Calculated properties

1. orthorhombic Ca$_5$LaZn$_6$ in Cmmm: r2SCAN meta-GGA maximum ρλ over the transport axes 18.6 ×10⁻¹⁶ Ω m²
2. orthorhombic VFe$_3$Rh$_4$ in Pmma: r2SCAN meta-GGA maximum ρλ over the transport axes 18.6 ×10⁻¹⁶ Ω m², degree of transport spin polarisation 37 %
3. Y2PdCu4Ga3 in P-4m2: r2SCAN meta-GGA maximum ρλ over the transport axes 25.7 ×10⁻¹⁶ Ω m²
4. ZrTaMn2 in P4/mmm: r2SCAN meta-GGA maximum ρλ over the transport axes 10.0 ×10⁻¹⁶ Ω m², degree of transport spin polarisation -15 %
5. Mg4AgGa5 in P4/mmm: r2SCAN meta-GGA maximum ρλ over the transport axes 13.9 ×10⁻¹⁶ Ω m²
6. Cr3NiSb4 in P-3m1: r2SCAN meta-GGA maximum ρλ over the transport axes 46.6 ×10⁻¹⁶ Ω m², degree of transport spin polarisation 33 %
7. tetragonal MgCoZn$_2$ in I4/mmm: r2SCAN meta-GGA maximum ρλ over the transport axes 25.4 ×10⁻¹⁶ Ω m², degree of transport spin polarisation 91 %
8. tetragonal NaTcRhP$_2$ in I-4m2: r2SCAN meta-GGA maximum ρλ over the transport axes 16.6 ×10⁻¹⁶ Ω m²
9. monoclinic Sc$_8$NiZn$_2$ in C2/m: r2SCAN meta-GGA maximum ρλ over the transport axes 55.1 ×10⁻¹⁶ Ω m²
10. hexagonal Ca$_3$CuAl$_3$Ge$_2$ in P-62m: r2SCAN meta-GGA maximum ρλ over the transport axes 40.2 ×10⁻¹⁶ Ω m²
11. tetragonal CaPd$_2$Zn$_9$ in I4$_1$/amd: r2SCAN meta-GGA maximum ρλ over the transport axes 15.6 ×10⁻¹⁶ Ω m²
12. tetragonal Hf$_4$RhIn in P4/mmm: r2SCAN meta-GGA maximum ρλ over the transport axes 45.0 ×10⁻¹⁶ Ω m²
13. tetragonal LaY$_2$Sn in P4/mmm: r2SCAN meta-GGA maximum ρλ over the transport axes 16.6 ×10⁻¹⁶ Ω m², degree of transport spin polarisation 0.0 %
14. monoclinic LiEu$_2$Si$_3$ in C2/m: r2SCAN meta-GGA maximum ρλ over the transport axes 74.3 ×10⁻¹⁶ Ω m²
15. MnNiGe in P-62m: r2SCAN meta-GGA maximum ρλ over the transport axes 17.5 ×10⁻¹⁶ Ω m², degree of transport spin polarisation 26 %
16. monoclinic Ta$_3$WB$_4$ in Pm: r2SCAN meta-GGA maximum ρλ over the transport axes 16.3 ×10⁻¹⁶ Ω m²
17. rhombohedral YSc$_2$HfRh$_4$ in R-3m: r2SCAN meta-GGA maximum ρλ over the transport axes 12.4 ×10⁻¹⁶ Ω m²
18. tetragonal CaAuIn$_6$ in P4/mmm: r2SCAN meta-GGA maximum ρλ over the transport axes 23.4 ×10⁻¹⁶ Ω m²
19. orthorhombic CuMnS$_2$ in Pmma: r2SCAN meta-GGA maximum ρλ over the transport axes 43.1 ×10⁻¹⁶ Ω m², degree of transport spin polarisation 95 %
20. monoclinic Sn$_6$P$_2$TeSe$_3$ in C2/m: r2SCAN+rVV10 maximum ρλ over the transport axes 22.3 ×10⁻¹⁶ Ω m²
21. trigonal Sr$_2$MgZn$_6$ in P-3m1: r2SCAN meta-GGA maximum ρλ over the transport axes 16.0 ×10⁻¹⁶ Ω m²
22. monoclinic SrAuSn in C2/m: r2SCAN meta-GGA maximum ρλ over the transport axes 33.8 ×10⁻¹⁶ Ω m²
23. orthorhombic V$_2$RuIr$_5$ in Pbam: r2SCAN meta-GGA maximum ρλ over the transport axes 10.8 ×10⁻¹⁶ Ω m²
24. Ca5Ag2Sb in I4/mcm: r2SCAN meta-GGA maximum ρλ over the transport axes 40.2 ×10⁻¹⁶ Ω m², degree of transport spin polarisation 23 %
25. tetragonal LaIrPH in P4/nmm: r2SCAN meta-GGA maximum ρλ over the transport axes 72.6 ×10⁻¹⁶ Ω m²
26. monoclinic Y$_3$Te$_2$S$_2$ in C2/m: r2SCAN+rVV10 maximum ρλ over the transport axes 53.8 ×10⁻¹⁶ Ω m²
27. monoclinic MnPdCu$_4$ in C2/m: r2SCAN meta-GGA maximum ρλ over the transport axes 12.4 ×10⁻¹⁶ Ω m², degree of transport spin polarisation 35 %
28. monoclinic Ba$_2$In$_3$Sn$_2$ in C2/m: r2SCAN meta-GGA maximum ρλ over the transport axes 78.3 ×10⁻¹⁶ Ω m²
29. rhombohedral Sr$_2$Pt$_6$GaB in R-3m: r2SCAN meta-GGA maximum ρλ over the transport axes 28.0 ×10⁻¹⁶ Ω m²
30. orthorhombic Y$_3$AlSi$_2$ in Pnma: r2SCAN meta-GGA maximum ρλ over the transport axes 75.4 ×10⁻¹⁶ Ω m², degree of transport spin polarisation 14 %
31. InZrS2 in P-3m1: r2SCAN meta-GGA maximum ρλ over the transport axes 44.6 ×10⁻¹⁶ Ω m²
32. monoclinic Bi$_2$MgAlO$_6$ in P2$_1$/c: r2SCAN meta-GGA maximum ρλ over the transport axes 66.9 ×10⁻¹⁶ Ω m², degree of transport spin polarisation -3 %